{"compound": "Ti2Ni3Zn2", "space_group": "No. 166", "method": "r2SCAN", "ε2 at 0.5 eV excluding the intraband (Drude) term": 50, "ε2 at 0.75 eV excluding the intraband (Drude) term": 47, "ε2 at 1 eV excluding the intraband (Drude) term": 39, "ε2 at 1.25 eV excluding the intraband (Drude) term": 31, "ε2 at 1.5 eV excluding the intraband (Drude) term": 23, "ε2 at 2 eV excluding the intraband (Drude) term": 18}
{"compound": "La3CoWO6S3", "space_group": "P63/m", "system": "W vacancy", "method": "r²SCAN with HSE06 band edges", "number of unpaired electrons (q = -5)": 1, "number of unpaired electrons (q = -6)": 0.00}
{"compound": "Ag2CdGeS4", "space_group": "No. 33", "method": "r2SCAN", "total (electronic + ionic) dielectric constant": 9.2}
{"compound": "KBe2F5", "space_group": "No. 5", "method": "r2SCAN", "unsigned quadrupole coupling constant (QCC) of Be [MHz]": 0.479, "highest-frequency Be NQR line [MHz]": 0.240}
{"compound": "HoP5", "space_group": "P21/m", "method": "r2SCAN", "mean force-constant self-term for Ho [N/m]": 126, "mean force-constant self-term for P [N/m]": 203}
{"compound": "Bi3(TeO6)(BO3)", "space_group": "No. 173", "method": "r²SCAN shifted to the HSE06 gap", "direct absorption onset at α = 1 μm⁻¹ [eV]": 4.16, "calculated energy difference ΔE (absorption onset minus band gap) [eV]": 0.14, "direct absorption onset at α = 10 μm⁻¹ [eV]": 4.50, "absorption coefficient at 589 nm from direct transitions [per μm]": 0.00, "theoretical maximum power conversion efficiency of a 0.5 μm thick solar cell from direct absorption [%]": 0.0}
{"compound": "Pd6Pt2Au3", "space_group": "No. 2", "method": "r2SCAN", "spontaneous magnetization [T]": 0.15, "spin polarization ratio at the Fermi level [%]": -47}
{"compound": "Cu8Ge", "space_group": "No. 139", "system": "(100) surface plane, 15.3-Å-thick slab", "method": "PET-OMat-S (machine-learned potential)", "specific surface energy [J m-2]": 1.55}